Simulation summary

Within r2SCAN+rVV10, AlSiOxNy glass (Al:Si = 95:5, O:N = 77:23) (remark: a learned potential made the glass) is found to have a mean Born charge of Al of 2.71 e, a mean Born charge of N of -2.20 e, a mean Born charge of O of -1.93 e and a mean Born charge of Si of 3.05 e.
MoMnIr6 (P-6m2) (double counting: fixed, bands: r2scan, kelvin: 600) was studied in r2SCAN+DMFT at 600 K with a fixed double counting, paramagnetic, where its energy gap from paramagnetic DMFT equals 0.0 eV, its local magnetic moment at long times in dynamical mean-field theory equals 1.98 μ_B and its DMFT instantaneous local magnetic moment equals 2.76 μ_B.
PbO2 (Pnma) was studied in r2SCAN+rVV10, where its luminous transmittance in daylight (10 nm film) equals 68 %, its plasmonic quality factor −ε1/ε2 at 633 nm equals 0.00, its R(633 nm) equals 22 % and its difference in reflectivity between polarization directions at a wavelength of 633 nm equals 3 points.
Within r2SCAN + spin-orbit coupling, C₁₁H₁₅N₃O₂ (C2/c, #15) is found to have a band gap Eg including spin-orbit coupling (r2SCAN) of 2.49 eV.
HfZrPd4Al2 (P-6m2) was studied in r2SCAN, where its intensity reflection coefficient at 450 nm equals 48 %, its intensity reflection coefficient at 550 nm equals 41 %, its intensity reflection coefficient at 633 nm equals 33 % and its intensity reflection coefficient at 650 nm equals 31 %.
Ba₂Zn₂Al (Immm, #71) (using the Sr₂Zn₂Al cell parameters) was studied in r2SCAN, where its lowest q = 0 optical phonon frequency ν_opt (minus sign if imaginary) equals 62.32 1/cm.
Within r2SCAN, WMnPd₁₄ (P4/mmm, #123) is found to have a dNN(W–Pd) of 2.70 Å, a dNN(Pd–Pd) of 2.71 Å and a dNN(Mn–Pd) of 2.72 Å.
PtAu2 (P-3m1) was studied in CHGNet 0.3.0 (machine-learned potential), where its lowest q = 0 optical phonon frequency ν_opt (minus sign if imaginary) equals 22.56 1/cm.
The (100) surface of V4NiGa (Cmmm) (7.8 Å film) was studied in WC, where its electron work function equals 4.2 eV.
delta-tungsten mononitride (P6̄m2, #187) (biaxially strained by +2% in the (101̄0) plane) was studied in HSE06, where its lowest q = 0 optical phonon frequency ν_opt (minus sign if imaginary) equals 439.9 1/cm.
Within r2SCAN, YbCr4Al8 (I4/mmm) is found to have a magnetic transition temperature from mean-field theory (MFT) of 2610 K.
Within r2SCAN, SrNiSi2 (R3m) is found to have a ρ(300 K) of 24 μΩ·cm.
Ba₂V₂O₅ (P4/mmm, #123) was studied in r2SCAN, where its enthalpy of formation equals -2.7 eV/atom.
ZrIn2 (I41/amd) was studied in r2SCAN, where its ρ equals 8.02 g cm⁻³, its decomposition energy (negative if stable) equals -13 meV atom⁻¹, its atomisation energy per atom equals 3.90 eV/atom and its density of states at the Fermi energy equals 0.32 per eV per atom.
Within r2SCAN with HSE06 band edges, V_Nb in potassium triniobate (KNb₃O₈) (Cmcm, #63) (4c site (0, 0.76, 0.25)) is found to have an E(+3/+2) - E_VBM of 0.61 eV, an E_CBM - E(+3/+2) of 3.52 eV, an E(+2/+1) - E_VBM of 0.70 eV, an E_CBM - E(+2/+1) of 3.43 eV, an E(+1/0) - E_VBM of 1.02 eV and an E_CBM - E(+1/0) of 3.10 eV.
Within r2SCAN, TaNi2Ru (I4/mmm) is found to have an absolute value of the nuclear quadrupole coupling constant of nickel of 11.7 MHz, a frequency of the uppermost Ni NQR line of 5.85 MHz, an electric field gradient Vzz at Ru of -12.7 ×10²¹ V/m², an asymmetry parameter η of the Ru EFG tensor of 0.00, an absolute value of the nuclear quadrupole coupling constant of ruthenium of 141 MHz and a frequency of the uppermost Ru NQR line of 42.3 MHz.